Computed values

Crystal, Space group, Method, Elastic tensor component C33 [GPa], Elastic tensor component C44 [GPa], ν_VRH, Longitudinal sound velocity vl (polycrystalline) [km s⁻¹], Polycrystalline transverse sound velocity [km s⁻¹], θD from the mean sound velocity [K]
Pt4Zn3Al, "I4/mmm, No. 139", HSE, 262.7, 80.16, 0.313, 4.537, 2.369, 325.4